Within r²SCAN+rVV10, Al₀.₃₅Si₀.₂₇Hf₀.₂₃Zr₀.₁₅O₁.₈₂₅ glass (remark: a learned potential made the glass) is found to have a mass density of 4.853 g/cm^3, an E-modulus of 119.466 GPa, an average cation coordination number of 5.024, an avg. bond length of 1.909 angstrom and a per-atom formation energy of -3.315 eV atom⁻¹.
Within r2SCAN, HfPd₆Pt₅ [Immm, #71] is found to have a L* of 85, an a* of 0.00, a b* of 5 and a CIE 1976 a,b chroma of 5.
Within r2SCAN, Ta₂Pt₃ [I4/mmm, #139] is found to have a density of states N(E) averaged over approximately EF ± 0.2 eV of 0.784 states/eV per atom.
Within PET-OMat-S (machine-learned potential), Y₈C₂BiAs₃ [Amm2, #38] is found to have an atomic volume of 24 Å^3/atom.
Mobile electrons in SrPdPt₂O₆ [Cmmm, #65] was studied in r²SCAN with spin–orbit coupling (remark: The undoped crystal's own electrons and holes change the coefficient by 10 μV/K or more up to 10¹⁸ per cm³ at 300 K, up to 10²⁰ at 600 K and up to 10²⁰ at 900 K, and the second set's often at heavier doping and lower temperature too. Those values, of which some even have their sign reversed, hang on the gap, and on giving electrons and holes the same relaxation time. r2SCAN usually makes a gap too narrow. HSE06 gives these bands a gap of 1.67 eV), where its thermopower at 600 K for a doping level of 1e+18 cm⁻³ equals 17 μV K⁻¹, its thermopower at 600 K for a doping level of 1e+19 cm⁻³ equals -153 μV K⁻¹, its thermopower at 600 K for a doping level of 1e+20 cm⁻³ equals -290 μV K⁻¹ and its thermopower at 600 K for a doping level of 1e+21 cm⁻³ equals -124 μV K⁻¹.
C₅H₆N₂O₂S [P-1, #2] was studied in r²SCAN+rVV10, where its energy above the ground-state hull equals 174 meV/atom, its cohesive energy equals 4.76 eV atom⁻¹ and its ρ equals 1.65 g/cm^3.
Within r²SCAN+rVV10, InS [C2/m, #12] (at 300 kelvin) is found to have a median phonon group velocity (heat-carrying modes, κ_max direction) of 2.1 km s⁻¹ and a median phonon lifetime (heat-carrying modes, κ_max direction) of 17 ps.
Rb₂CdThSe₄ [P2/m, #10] was studied in r²SCAN+rVV10, where its m*_DOS (electrons) equals 0.44 m_e, its effective DOS Nc (T = 300 K) equals 7.4e+18 per cm³, its energy offset of the second conduction band from the first equals 0.10 eV, its hole effective mass mh* equals 0.91 m_e, its hole density-of-states effective mass equals 1.4 m_e and its 300 K effective density of valence-band states NV equals 4.2e+19 per cm³.
NaAgBr₂ [R-3m, #166] was studied in r2SCAN, where its lowest optical-branch frequency at the BZ center (negative for an imaginary mode) equals 63.44 cm^-1, its mean electronic dielectric constant ε∞ equals 3.625, its isotropically averaged refractive index n(λ → ∞) equals 1.904 and its ne − no equals -0.058.
AgGaS₂ [P-4m2, #115] was studied in RPA@r²SCAN, where its enthalpy of formation equals -0.7 eV atom⁻¹. Experiment gives AgGaS2 (I-42d) a formation enthalpy of -302.8 kJ/mol, or -0.7846 eV/atom (298 K, EMF).
Within HSE06, Cd₃HgSeS₂Te [Cm, #8] is found to have an atomic volume of 29 Å^3/atom.
CaLa₆OsI₁₂ [R-3, #148] was studied in r²SCAN+rVV10, where its nearest-neighbour La–Os distance equals 2.86 angstrom, its nearest-neighbour Ca–I distance equals 3.13 angstrom and its nearest-neighbour La–I distance equals 3.25 angstrom.
Within r2SCAN, Ba2ScTiS6 [R-3m] is found to have a Drude plasma energy ħΩ_p of 1.80 eV, a √⟨v_F²⟩ of 2.38 ×10⁵ m/s, a bulk resistivity × electron mean free path of 37.4 ×10⁻¹⁶ Ω m², an ωp,min of 1.33 eV, a maximum plasma frequency of 2.00 eV and an electrical resistivity times electron mean free path (ρ·λ) for transport along the best axis of 30.8 ×10⁻¹⁶ Ω m².
Within r2SCAN, a single copper impurity atom in Hf₂NbC₂N [Immm, #71] is found to have an enthalpy of solution of Cu of 2.32 eV, a Cu dissolution enthalpy under solute-saturated conditions of 2.32 eV, a Cu impurity relaxation volume Ω_rel of -1.2 Å³ and a change in heat of solution ΔH_sol on going from the elemental reference to saturation of 0.00 eV.
Within r²SCAN+rVV10, Hg₃Te₂IBr [C2/m, #12] is found to have a nearest-neighbour Hg–Te distance of 2.70 angstrom, a nearest-neighbour Hg–Br distance of 2.92 angstrom and a nearest-neighbour Hg–I distance of 3.26 angstrom.
BaAg₃Ga [I4mm, #107] was studied in PET-OMat-S (machine-learned potential), where its atomic volume equals 25 Å^3/atom.